When C3H6S4 [No. 14] is calculated with hybrid DFT (HSE06), the calculated band gap is 3.87 eV.

We ran Kwant, on bands from HSE06 with spin-orbit coupling on Ag3CuBe2Si2Se8 [No. 81] (donors: 10, acceptors: 10, bias: 0.3) and found that its tunnelling current at a reverse bias of 0.3 V is 2.5 log₁₀ of A/cm², its tunnelling resistance at zero bias is -2.3 log₁₀ of Ω cm² and its peak forward tunnelling current is 0.8 log₁₀ of A/cm².

We ran Boltzmann equation in r2SCAN, with W's mass set to 127.6 on trirutile Cr2WO6 (temperature: 300, mass of: W, mass: 127.6) (remark: without scattering by spins) and found that its mean lattice thermal conductivity at 300 K by the Boltzmann equation in r2SCAN, with one element's mass changed is 25.66 W/(m K), its lattice thermal conductivity in its best direction at 300 K by the Boltzmann equation in r2SCAN, with one element's mass changed is 26.03 W/(m K), its lattice thermal conductivity in its worst direction at 300 K by the Boltzmann equation in r2SCAN, with one element's mass changed is 25.48 W/(m K), its ratio of the best direction's lattice thermal conductivity to the worst's at 300 K by the Boltzmann equation in r2SCAN, with one element's mass changed is 1.02, its mean lattice thermal conductivity with one isotope of each element at 300 K by the Boltzmann equation in r2SCAN, with one element's mass changed is 25.92 W/(m K) and its lattice thermal conductivity along a at 300 K by the Boltzmann equation in r2SCAN, with one element's mass changed is 25.48 W/(m K).

When Ba2Au7Ga2 [C2/m] is calculated with DFT (r2SCAN), the resistivity times mean free path along worst axis is 41.7 ×10⁻¹⁶ Ω m².

We ran DFT (LDA) on TiRhCu2 [No. 123] and found that its calculated band gap is 0.00 eV.

When In2GeSe4 [C2/m] is calculated with r2SCAN + SOC (remark: The undoped crystal's own electrons and holes change the coefficient by 10 μV/K or more up to 10¹⁹ per cm³ at 600 K and up to 10²⁰ at 900 K, and the second set's often at heavier doping and lower temperature too. Those values, of which some even have their sign reversed, hang on the gap, and on giving electrons and holes the same relaxation time. r2SCAN usually makes a gap too narrow. HSE06 gives these bands a gap of 0.56 eV), the undoped Seebeck coefficient (third, 300 K) is -426 μV/K, the undoped Seebeck coefficient (third, 600 K) is -267 μV/K and the undoped Seebeck coefficient (third, 900 K) is -218 μV/K.

When the Sr2CaMoO6(111) surface [No. 14] is calculated with DFT (r2SCAN), the surface energy is 1.03 J/m2.

When K3Na2SnAs3 [Cmce] is calculated with r2SCAN+rVV10 shifted to the HSE06 gap, the refractive index at 589 nm (along a) is 3.34, the refractive index at 589 nm (along b) is 3.22 and the refractive index at 589 nm (along c) is 3.08.